Within EAM (force field), the Zr-Ag compound Zr₂Ag in I4/mmm (remark: doubtful: it relaxed to a cell whose proportions differ from the given one's by over 8%) is found to have a volume of the unit cell of 128.4 Å³ and a number of atoms in the cell of 6.

Within r2SCAN meta-GGA, CoTe (cobalt telluride) in P6₃/mmc is found to have a unit-cell volume (4 atoms) of 68.95 Å³.

B31 NiSi was studied in MACE-MPA-0 (machine-learned potential), where its unit cell volume equals 96.62 Å³, its number of formula units Z equals 4 and its volume per atom equals 12.08 Å³.

the Pt-In-Cu compound Pt₃In₂Cu in P3̄m1 was studied in PET-OMAD-S (machine-learned potential), where its volume of the unit cell equals 98.06 Å³ and its number of atoms in the cell equals 6.